formula & space group & system & theory & remark & result \\
\hline
C$_7$H$_{10}$CuO$_{10}$ & No. 2 & - & r2SCAN+rVV10 & - & electrons per atom (filled shells, O 2p) 4.7; band centre from the valence band top (filled shells, O 2p) -4.27 eV \\
a-Ge$_{19}$Te$_{12}$Se$_{47}$S$_{22}$ (at.%) & - & - & r2SCAN+rVV10 & a learned potential made the glass & harmonic heat capacity (500 K) 0.331 J/(g K); harmonic heat capacity (600 K) 0.334 J/(g K) \\
PaVCo2H6 & R-3m & - & r²SCAN & - & states at the Fermi level per eV per atom of its element (Pa 6d) 0.12; states at the Fermi level per eV per atom of its element (Pa 5f) 1.01; states at the Fermi level per eV per atom of its element (V 3d) 0.53; states at the Fermi level per eV per atom of its element (Co 3d) 0.15; states at the Fermi level per eV per atom of its element (H 1s) 0.008 \\
Ba1 F5 Ru1 & No. 19 & gap: HSE06, wavelength: 589, thickness: 500 & r2SCAN with independent particles and HSE06's gap & - & spread of the onset of absorption between polarisations 0.00 eV; absorption coefficient at 589 nm 0.00 per μm; limiting solar efficiency of a film 500 nm thick 5.8 %; electronic permittivity by independent particles 2.93 \\
Co2 La5 Te1 & No. 140 & - & r²SCAN & - & magnetic moment 0.03 μB/atom \\
a-HfO$_2$–ZrO$_2$–Al$_2$O$_3$–TiO$_2$ (54.8 mol% HfO$_2$, 26.9 mol% ZrO$_2$, 7.5 mol% Al$_2$O$_3$, 10.8 mol% TiO$_2$) & - & - & r2SCAN+rVV10 & a learned potential made the glass; this method failed its lab check; its conductivities tend to be low & Allen-Feldman thermal conductivity (600 K) 1.09 W/(m K) \\
Cr1 Cu1 F5 & No. 15 & - & r2SCAN+U & - & electron effective mass 2.80 m_e \\
Nb1 Rh3 Ti4 & No. 123 & - & r²SCAN & - & permittivity at 633 nm (ε1) 0.14; permittivity at 633 nm (ε2) 18 \\